First-principles data

formula	space group	case	functional	result
ZrPtIn	No. 216	(110) facet, 6.7 Å film	DFT (r2SCAN)	work function 3.92 eV
NbNi6Cu5	No. 10	-	DFT (r2SCAN)	colour CIELAB (L*) 84; colour CIELAB (a*) 0.00; colour CIELAB (b*) 6; colour CIELAB (C*) 6
CsCuInP6O18	No. 2	-	hybrid DFT (HSE06)	sizes of the largest moments within atomic spheres (Cu) 0.81 μB
WP2O7	Pa-3	-	r2SCAN+U	electrons per atom (filled shells, W 5d) 3.5; band centre from the valence band top (filled shells, W 5d) -4.29 eV; electrons per atom (filled shells, P 3p) 0.9; band centre from the valence band top (filled shells, P 3p) -7.17 eV; electrons per atom (filled shells, O 2p) 4.9; band centre from the valence band top (filled shells, O 2p) -4.98 eV
Bi2Cu2O2TeSe	P4mm	(101) surface, ending in Bi over O, from the bulk band edges	DFT (r2SCAN)	surface electron affinity 3.57 eV
BaInCu2	R3m	-	r2SCAN+D3(BJ)	energy of formation -0.13 eV per atom
Ti5Mn4Ag	No. 123	-	DFT (r2SCAN)	plasma frequency 3.58 eV; rms Fermi velocity 3.06 ×10⁵ m/s; resistivity times mean free path 13.4 ×10⁻¹⁶ Ω m²; lowest plasma frequency 3.25 eV; highest plasma frequency 3.73 eV; resistivity times mean free path along best axis 11.7 ×10⁻¹⁶ Ω m²
C8H8O4F2	P-1	-	r2SCAN+rVV10	elastic constant (C24) -3.5 GPa; elastic constant (C25) 5.6 GPa; elastic constant (C26) -5.7 GPa; elastic constant (C34) 0.8 GPa; elastic constant (C35) 0.7 GPa; elastic constant (C36) 0.1 GPa
Na6Be8O11	No. 2	(10-1) facet, Na-terminated, with Na and O beneath, from the bulk band edges	hybrid DFT (HSE06)	surface ionization energy 4.01 eV
CaZrZn	I4/mmm	-	DFT (r2SCAN)	mean Bader basin volume (Ca) 23.9 Å³; mean Bader basin volume (Zr) 19.4 Å³; mean Bader basin volume (Zn) 30.8 Å³
ScHfRuCu	No. 99	-	DFT (r2SCAN)	quadrupole coupling size (Hf) 390 MHz; highest NQR line (Hf) 83.6 MHz; field gradient Vzz (Ru) 4.02 ×10²¹ V/m²; field gradient's asymmetry (Ru) 0.00; quadrupole coupling size (Ru) 44.7 MHz; highest NQR line (Ru) 13.4 MHz
SrAgGa3	No. 42	-	DFT (PBEsol)	volume 20.8 Å³ per atom
WO(P2O7)	No. 12	-	r2SCAN and r2SCAN+rVV10	highest polar longitudinal frequency 1373 cm-1
Y2AuZn4Al3	No. 115	-	DFT (r2SCAN)	wavelength (dip in reflectance) 450 nm; reflectance (dip in reflectance) 49 %
Sc2HfRh3Ge3	No. 38	-	DFT (r2SCAN)	states at Fermi level with spin-orbit coupling 0.47 per eV per atom
Mn3Co4Si	I4/mmm	-	DFT (r2SCAN)	bulk modulus 220 GPa